First-principles data

MgFeAlO4 [Imma, No. 74] by hybrid DFT (HSE06) → max. abs. magnetic moment per Fe atom (within atomic spheres) 3.85 μB, max. abs. magnetic moment per O atom (within atomic spheres) 0.16 μB
MgGa2Te4 [I-4, No. 82], at T = 300 K by r2SCAN+rVV10 → lattice thermal conductivity (κ_l) along [100] 3.7 W/m-K, lattice thermal conductivity along the b axis 3.7 W/m-K, κ_L along c 5.0 W/m-K
C19H16N2O2 [P-1, No. 2] by r2SCAN+rVV10 → occupation n_2p per N atom 3.3, centre of gravity of the occupied N 2p states with respect to the top of the valence band -3.64 eV
CsHoZnSe3 [Cmcm, No. 63], at T = 600 K by r2SCAN+rVV10 → frequency ω at which the normalized cumulative κ_L of 100 nm grains reaches 50% 44 1/cm, frequency ω at which the normalized cumulative κ_L of 100 nm grains reaches 90% 134 1/cm
L10 NiFe [P4/mmm] by EAM (force field) → lowest optical phonon frequency at Γ (imaginary shown as negative) 376.4 1/cm
Na3LiNp2O6 [C2/m] by r2SCAN+U → site-resolved magnetic moment (Np) 2.62 μB
YBiSbInO6 [R3], at 2 GPa by r2SCAN+D3(BJ) → lowest optical phonon frequency at Γ (imaginary shown as negative) 84.39 1/cm, mean clamped-ion dielectric constant 4.831, n_avg (long-wavelength limit, mean over directions) 2.198, extraordinary minus ordinary refractive index -0.083
tetragonal barium peroxide [I4/mmm, No. 139], uniaxial [001] strain of +1.5% by MACE-MPA-0 (machine-learned potential) → strain-induced change in total energy 1.329 meV/atom, uniaxial stress (tension positive) 1.544 GPa